Computed values

compound & space group & case & theory & remark & result \\
\hline
Mn5B3 & I4/mcm & (001) surface & RPBE & - & adsorption energy of H by RPBE -0.62 eV; adsorption energy of OH by RPBE -0.95 eV; adsorption energy of H less that of OH by RPBE 0.33 eV \\
Ag$_{2}$In$_{8}$SbAs$_{6}$Te$_{3}$ & #5 & (010) face, slab: large & RPBE & - & adsorption energy of H by RPBE 0.04 eV; adsorption energy of Cl by RPBE -0.37 eV; adsorption energy of H less that of Cl by RPBE 0.41 eV \\
CaPt$_{5}$As & #148 & - & RPBE & −0.79 eV on another face & adsorption energy of H by RPBE -0.33 eV \\
Pd$_{3}$SnGeSb & #62 & (001) face, slab: large & RPBE & - & adsorption energy of H by RPBE 0.23 eV; adsorption energy of CO by RPBE -0.57 eV; adsorption energy of H less that of CO by RPBE 0.80 eV \\